{"compound": "EuBrCl", "space_group": "Pnma, no. 62", "method": "r²SCAN+rVV10", "energy above hull (E_hull) [meV/atom]": 0.0, "cohesive energy [eV per atom]": 4.35, "crystal density [g/cm^3]": 5.65}
{"compound": "ordered Sr2MgW0.4Mo0.6O6", "space_group": "C2/m, no. 12", "method": "r²SCAN", "energy above hull (E_hull) [meV/atom]": 0.0, "cohesive energy [eV per atom]": 5.84, "crystal density [g/cm^3]": 5.75, "heat of formation with spin-orbit effects included [eV per atom]": -2.944}
{"compound": "Tl4CaPu3O12", "space_group": "Im-3m", "method": "r²SCAN+U", "energy above hull (E_hull) [meV/atom]": 150, "crystal density [g/cm^3]": 9.28}
{"compound": "Y3Ti3O8Se2", "space_group": "P21/m, no. 11", "method": "r²SCAN+U", "energy above hull (E_hull) [meV/atom]": 0.0, "crystal density [g/cm^3]": 5.02}
{"compound": "Na2InCrF8", "space_group": "Cmmm, no. 65", "method": "r²SCAN+U", "energy above hull (E_hull) [meV/atom]": 27, "crystal density [g/cm^3]": 3.78}
{"compound": "C7H5FO2", "space_group": "P21/c, no. 14", "method": "r²SCAN+rVV10", "energy above hull (E_hull) [meV/atom]": 234, "cohesive energy [eV per atom]": 5.25, "crystal density [g/cm^3]": 1.65}
{"compound": "RbGdTeSe", "space_group": "R3m, no. 160", "method": "r²SCAN+rVV10", "energy above hull (E_hull) [meV/atom]": 13, "cohesive energy [eV per atom]": 4.39, "crystal density [g/cm^3]": 5.50, "heat of formation with spin-orbit effects included [eV per atom]": -1.804}
{"compound": "RbSiTe3", "space_group": "P-1, no. 2", "method": "r²SCAN+rVV10", "energy above hull (E_hull) [meV/atom]": 13, "cohesive energy [eV per atom]": 3.15, "crystal density [g/cm^3]": 4.50, "heat of formation with spin-orbit effects included [eV per atom]": -0.515}
{"compound": "CaTiN2", "space_group": "P4/nmm, no. 129", "method": "r²SCAN", "energy above hull (E_hull) [meV/atom]": 0.0, "cohesive energy [eV per atom]": 5.73, "crystal density [g/cm^3]": 3.58}
{"compound": "V3AsO9", "space_group": "Cc, no. 9", "method": "r²SCAN", "energy above hull (E_hull) [meV/atom]": 29, "cohesive energy [eV per atom]": 5.48, "crystal density [g/cm^3]": 2.62}
{"compound": "Mn2FeV3(PO4)6", "space_group": "P1", "method": "r²SCAN+U", "energy above hull (E_hull) [meV/atom]": 0.0, "crystal density [g/cm^3]": 3.37}
{"compound": "Sr7CaMn3Ti5O24", "space_group": "Cm", "method": "r²SCAN+U", "energy above hull (E_hull) [meV/atom]": 18, "crystal density [g/cm^3]": 5.20}
{"compound": "C34H22F4", "space_group": "P-1", "method": "r²SCAN+rVV10", "energy above hull (E_hull) [meV/atom]": 216, "cohesive energy [eV per atom]": 5.39, "crystal density [g/cm^3]": 1.43}
{"compound": "C19H13BrO3S", "space_group": "P-1, no. 2", "method": "r²SCAN+rVV10", "energy above hull (E_hull) [meV/atom]": 237, "cohesive energy [eV per atom]": 5.24, "crystal density [g/cm^3]": 1.76}
{"compound": "Ba3Ti2MoO9", "space_group": "C2/m, no. 12", "method": "r²SCAN+U", "energy above hull (E_hull) [meV/atom]": 4, "crystal density [g/cm^3]": 6.34}
{"compound": "Rb3UNp3S8", "space_group": "R-3m, no. 166", "method": "r²SCAN+rVV10", "energy above hull (E_hull) [meV/atom]": 14, "cohesive energy [eV per atom]": 5.09, "crystal density [g/cm^3]": 5.36, "heat of formation with spin-orbit effects included [eV per atom]": -1.841}